AgAuCuSbSe4 in P222, No. 16
functional: PBEsol+D3(BJ)
cell volume (8 atoms): 164.8 Å³

Mo3S4Se2 in P3m1, No. 156
functional: r²SCAN+rVV10
cell volume V (9 atoms): 169.1 Å³
volume per atom: 18.79 Å³

LuAsTe in P4/nmm
functional: DFT (PBE)
volume of the unit cell (Z = 2): 145.1 Å³

HfSnGe2O8 in I-4, No. 82
functional: SevenNet-l3i5 (machine-learned potential)
unit cell volume: 256.6 Å³
number of atoms in the cell: 24
volume per atom: 10.69 Å³

CoPd2Si6 in P-3m1
functional: SCAN
unit cell volume: 129.9 Å³
number of formula units Z: 1

CsKAuH3 in P63/mmc, No. 194
functional: r2SCAN meta-GGA
unit-cell volume (12 atoms): 271.1 Å³

NbV2C in Cmcm, No. 63
functional: r2SCAN meta-GGA
cell volume V (Z = 4): 189.4 Å³

CsIrV2O8 in P-3, No. 147
functional: r2SCAN meta-GGA
unit-cell volume (Z = 1): 211.0 Å³

MgCu2GeTe3Se in Cm, No. 8
functional: HSE06 hybrid DFT
unit cell volume: 432.7 Å³
number of atoms in the cell: 16

rhombohedral GeSe in R3m, No. 160
functional: DFT-LDA
conventional cell volume (hexagonal axes, Z = 3): 128.4 Å³

AgNCO in P21/m, No. 11
functional: HSE06+D3
unit cell volume: 128.2 Å³
number of atoms in the cell: 8
volume per atom: 16.02 Å³

Ti2PdS6 in P-1, No. 2
functional: HSE06+D3
cell volume V (Z = 1): 173.2 Å³